Simulation summary

We ran r2SCAN with HSE06 band edges on Ni on Ta's site in Ca2Ta2O7 in C2/m (in the growth that favours it most) (remark: further charges may be stable) and found that its formation energy with Fermi level at valence band top (charge +3) is 2.05 eV, its formation energy with Fermi level at valence band top (charge +1) is 2.41 eV, its formation energy with Fermi level at valence band top (charge 0) is 3.75 eV, its formation energy with Fermi level at valence band top (charge -1) is 5.55 eV and its formation energy with Fermi level at valence band top (charge -2) is 8.46 eV.

When monolayer GeS/IrTe2 is calculated with r2SCAN+rVV10, the unrelaxed work of separation is 0.354 J/m², the spacing is 3.191 Å, the work function of the contact is 5.094 eV and the change of vacuum level on adding the sheet is -0.206 eV.

When orthorhombic yttrium cobalt oxide Y3CoO6 in Cmc21, No. 36 is calculated with r2SCAN+U and HSE06, the static dielectric constant is 14.6.

When a Sb_i center in zinc-blende gallium(III) antimonide in F-43m, No. 216 is calculated with r2SCAN+rVV10 with HSE06 band edges, the emission width at 300 K (hole capture at charge -1) is 0.17 eV.